Computed values

Compound; Space group; Case; Functional; Remark; Result; measured
AsLaRu₂Si; I4mm, No. 107; -; rev-vdW-DF2; -; density of states within about 0.2 eV of the Fermi energy 0.437 states/eV per atom; -
beta-FeNaO₂; -; -; r2SCAN+U shifted to the HSE06 gap; -; "long-wavelength index of refraction 1.83; optical permittivity ε_opt 3.34; refractive index at 589 nm 1.88; long-wavelength birefringence 0.027; 589 nm birefringence 0.031; Abbe number Vd 21"; -
ordered Rb₁.₅Li₀.₅TcO₄; P3̄m1, No. 164; -; r2SCAN shifted to the HSE06 gap; -; "computed absorption edge offset above Eg 0.02 eV; optical absorption edge at 10 μm⁻¹ (direct transitions only) 1.76 eV; coefficient of direct absorption for 589 nm light 3.2 per μm; ideal PCE at 0.5 μm absorber thickness (direct transitions only) 18.5 %"; -
V3PN; Cmcm; -; r2SCAN; -; magnetic moment 0.00 μ_B/atom; -
CrGeNdO₅; Pbam, No. 55; -; r2SCAN; 4f moments left out; "maximum magnetic moment on an individual atom 2.35 μ_B; μ_0M_s 0.00 T; FM stabilisation energy against the most favourable competing order -57 meV per magnetic atom"; -
KTlSe3; Cmc21; Sn substituting for Tl, 1 in 8; rev-vdW-DF2; doubtful: it includes the strain energy of another functional's geometry; ΔE_sub 0.26 eV; -
LaRhSi₂; R3̄m, No. 166; -; r2SCAN; -; "unscreened intraband plasma energy 3.77 eV; minimum principal-axis bare plasma energy ħω_p,min 2.77 eV; lowest volume plasmon energy Ep 15.48 eV; solar absorptance at zero transmittance 49 %; light transmittance τv of a 10 nm layer 38 %; bandwidth of hyperbolic dispersion 0.00 eV"; -
Cl₆CuFr; P1̄, No. 2; -; HSE06; -; "computed smallest direct gap 1.96 eV; computed fundamental gap including spin–orbit effects 1.78 eV; computed direct gap Eg,dir with spin-orbit coupling included 1.95 eV"; -
ThRuAl; Pnma; -; r2SCAN; -; "unscreened intraband plasma energy 3.48 eV; minimum principal-axis bare plasma energy ħω_p,min 2.07 eV; lowest volume plasmon energy Ep 15.31 eV; solar absorptance at zero transmittance 40 %; light transmittance τv of a 10 nm layer 18 %; bandwidth of hyperbolic dispersion 0.00 eV"; -
Fe₂LaO₇Sr₂; I4/mmm, No. 139; -; r2SCAN+U; -; site-resolved magnetic moment (Fe) 3.73 μ_B; -
Ag₂At₆CuLi₃; P31m, No. 157; -; PET-MAD-S 1.6 (machine-learned potential); without LO-TO splitting; highest phonon wavenumber at q = 0 (without LO–TO splitting) 275 cm⁻¹; -
diamond (C); -; applied [001]–[110] shear of +2.25%; r2SCAN+D3(BJ)-ATM; -; "lowest q = 0 optical phonon frequency ν_opt (minus sign if imaginary) 1297 cm⁻¹; direction-averaged optical dielectric constant 5.792; static refractive index n(0) averaged over directions 2.407"; unstrained C (diamond, Fd-3m): electronic permittivity = 5.7, refractive index = 2.4 (optical)
Ca6Ga2O; P21/c; -; r2SCAN; -; "magnitude of the O quadrupole coupling constant 0.297 MHz; highest NQR transition frequency for O 0.083 MHz"; -
Rb₂Se₂TeV; C2/m, No. 12; -; r2SCAN+rVV10; -; "distance to the convex hull 27 meV per atom; cohesive energy Ec 3.54 eV atom⁻¹; density 4.00 g/cc; DFT+SOC formation energy -1.119 eV atom⁻¹"; -
Al₈Cu₄Hf; I4/mmm, No. 139; -; r2SCAN; -; "shear modulus G 68 GPa; Young's modulus 172 GPa"; -
LuTc2; P63/mmc; -; r2SCAN+rVV10; -; "shear modulus G 28 GPa; Young's modulus 80 GPa"; -
Sc6FeSn2; P-62m; -; r2SCAN; -; "reflectance (λ = 450 nm) 43 %; reflectance (λ = 550 nm) 46 %; reflectance (λ = 633 nm) 46 %; reflectance (λ = 650 nm) 47 %"; -
Bi₃HfTi₃; R3̄, No. 148; -; r2SCAN; -; "magnitude of the spin contribution to the titanium magnetic moment in the presence of SOC 0.89 μ_B; spin contribution to the total magnetic moment with SOC 3.28 μB per formula unit"; -
ordered Cd₀.₄Hg₀.₄Zn₀.₂S; R3m, No. 160; -; HISS+SOC; -; computed lowest direct bandgap 1.604 eV; -
Ca₂GaO₆Ru; P2₁/c, No. 14; T = 300 K; r2SCAN; -; "50% quantile of the κL-weighted phonon frequency distribution 89 cm⁻¹; 90% quantile of the κL-weighted phonon frequency distribution 207 cm⁻¹"; -
Y2ScAgO; P4/mmm; -; r2SCAN; -; "Re(ε) at 633 nm 1.8; imaginary permittivity ε″ at 633 nm 16"; -
Fe₄Ga₃Ti; Pmmm, No. 47; -; r2SCAN; -; "C_abs/V of a small sphere in water (400–700 nm) 17 μm²/μm³; C_abs/V of a small sphere in water (700–1350 nm) 4.5 μm²/μm³"; -
Br₅RbU; C2/c, No. 15; -; r2SCAN+U; -; "hole effective mass along b 13 mₑ; hole eff. mass (4° from a) 16 mₑ"; -
rocksalt BaSe; Fm3̄m, No. 225; r2SCAN+rVV10 optimized structure; G₀W₀@r2SCAN; -; computed electronic band gap 3.59 eV; band gap = 3.7 eV